Calculated properties

Formula, Symmetry, Method, Result
Sb6As2Te3, R-3m, r2SCAN+D4, volume of the unit cell (hexagonal axes) 973.2 Å³; number of atoms in the cell 33
Sn2Pb3Si3, Cmm2, PET-MAD-S 1.6 (machine-learned potential), volume of the unit cell 497.0 Å³; number of atoms in the cell 16; volume per atom 31.06 Å³
Cu2Ag, P-3m1, r2SCAN, volume of the unit cell (6 atoms) 80.91 Å³
Ca4SiO2, Amm2, r2SCAN, volume of the unit cell (140 atoms) 2646 Å³
Bi2Si3S9, P63/m, r2SCAN, volume of the unit cell (28 atoms) 747.9 Å³
NaCr5C9Se8, C2/m, LDA, volume of the unit cell 1463 Å³; number of atoms in the cell 92
IrTe2, "P-3m1, No. 164", r2SCAN+rVV10, volume of the unit cell (Z = 1) 73.05 Å³
ZnSiN2, I-42d, LDA, volume of the unit cell (16 atoms) 159.2 Å³
Ag2CdZn, P4/mmm, r2SCAN, volume of the unit cell 68.36 Å³; number of formula units Z 1
2H-AlN, -, r2SCANh, volume of the unit cell 41.36 Å³; number of formula units Z 2
Bi2PbZn, "P4/mmm, No. 123", PET-OMat-S (machine-learned potential), volume of the unit cell 114.1 Å³; number of atoms in the cell 4
Sr2Zn2Bi3, C2/m, r2SCAN+rVV10, volume of the unit cell 847.8 Å³; number of formula units Z 4
Ag2Au5Pd2, "C2/m, No. 12", SOGGA, volume of the unit cell (18 atoms) 288.8 Å³
SnCo3Mo3GeSi2, "Pm, No. 6", r2SCAN+rVV10, volume of the unit cell (Z = 1) 144.2 Å³
InGeBiS, "P3m1, No. 156", PET-OMAD-S+D3(BJ) (machine-learned potential), volume of the unit cell 107.3 Å³; number of atoms in the cell 4; volume per atom 26.83 Å³
Al2Y2La, "P4/mbm, No. 127", r2SCAN, volume of the unit cell (Z = 2) 272.5 Å³; volume per atom 27.25 Å³